Task: estimate the r2SCAN+rVV10 result for GeKSe3Tl (C2/m, no. 12).
Answer: K 3p orbital occupancy per atom 6.0, mean energy of the filled potassium 3p states measured from the valence band edge -13.50 eV, Tl 6s orbital occupancy per atom 1.9, mean energy of the filled thallium 6s states measured from the valence band edge -4.17 eV, Tl 6p orbital occupancy per atom 1.0 and Ge 4s orbital occupancy per atom 1.3

Q: What does r2SCAN+rVV10 give for C6H14ClGdN10O7 (P-1, no. 2)?
A: The Gd 5d orbital occupancy per atom is 1.1, the mean energy of the filled gadolinium 5d states measured from the valence band edge is -4.20 eV, the Gd 4f orbital occupancy per atom is 7.0, the mean energy of the filled gadolinium 4f states measured from the valence band edge is -2.91 eV, the C 2p orbital occupancy per atom is 2.2 and the mean energy of the filled carbon 2p states measured from the valence band edge is -6.10 eV.

Q: What does r²SCAN give for Hf4NbRu5 (P4/mmm, no. 123)?
A: The Hf 5d orbital occupancy per atom is 2.9, the hafnium 5d band centre (filled states only, Fermi level at zero) is -3.32 eV, the Nb 4d orbital occupancy per atom is 4.0, the niobium 4d band centre (filled states only, Fermi level at zero) is -3.46 eV, the Ru 4d orbital occupancy per atom is 7.3 and the ruthenium 4d band centre (filled states only, Fermi level at zero) is -3.21 eV.

Q: What does r²SCAN give for Dy3Fe2Si3 (Cmcm)?
A: The Dy 5d orbital occupancy per atom is 2.2, the dysprosium 5d band centre (filled states only, Fermi level at zero) is -2.30 eV, the Fe 3d orbital occupancy per atom is 6.8, the iron 3d band centre (filled states only, Fermi level at zero) is -2.39 eV, the Si 3p orbital occupancy per atom is 3.1 and the silicon 3p band centre (filled states only, Fermi level at zero) is -2.70 eV.

Task: estimate the r2SCAN+rVV10 result for Ca(SCN)2·4H2O (P3221, no. 154).
Answer: H 1s orbital occupancy per atom 0.4, mean energy of the filled hydrogen 1s states measured from the valence band edge -7.45 eV, S 3p orbital occupancy per atom 4.3 and mean energy of the filled sulfur 3p states measured from the valence band edge -1.72 eV

Task: estimate the r²SCAN result for AcBiO4 (P21/c, no. 14).
Answer: Bi 6s orbital occupancy per atom 1.0, mean energy of the filled bismuth 6s states measured from the valence band edge -8.43 eV, Bi 6p orbital occupancy per atom 1.1, mean energy of the filled bismuth 6p states measured from the valence band edge -3.63 eV, Ac 6d orbital occupancy per atom 1.0 and mean energy of the filled actinium 6d states measured from the valence band edge -1.98 eV

Task: estimate the r²SCAN result for Ag2F6In (P42/mnm, no. 136).
Answer: F 2p orbital occupancy per atom 5.6 and fluorine 2p band centre (filled states only, Fermi level at zero) -3.96 eV

Task: estimate the r²SCAN result for BiO4Pt2 (I41/a, no. 88).
Answer: O 2p orbital occupancy per atom 4.9 and oxygen 2p band centre (filled states only, Fermi level at zero) -4.75 eV

Q: What does r2SCAN+rVV10 give for BaHfSe3 (C2/c, no. 15)?
A: The Ba 5p orbital occupancy per atom is 6.0, the mean energy of the filled barium 5p states measured from the valence band edge is -13.25 eV, the Hf 5d orbital occupancy per atom is 2.7, the Se 4p orbital occupancy per atom is 4.8 and the mean energy of the filled selenium 4p states measured from the valence band edge is -2.37 eV.

Q: What does r²SCAN give for InMg3Sn4 (P4/mmm, no. 123)?
A: The Sn 5p orbital occupancy per atom is 3.0 and the tin 5p band centre (filled states only, Fermi level at zero) is -3.07 eV.

Q: What does r²SCAN give for Au8Zn3In2 (Cmmm)?
A: The Au 5d orbital occupancy per atom is 9.7, the gold 5d band centre (filled states only, Fermi level at zero) is -4.85 eV, the Zn 3d orbital occupancy per atom is 10, the zinc 3d band centre (filled states only, Fermi level at zero) is -7.86 eV, the In 5s orbital occupancy per atom is 1.4 and the indium 5s band centre (filled states only, Fermi level at zero) is -5.65 eV.

Task: estimate the r2SCAN+rVV10 result for C4H9ClO2S (P21/c, no. 14).
Answer: S 3p orbital occupancy per atom 3.1, mean energy of the filled sulfur 3p states measured from the valence band edge -4.03 eV, Cl 3p orbital occupancy per atom 5.7 and mean energy of the filled chlorine 3p states measured from the valence band edge -0.34 eV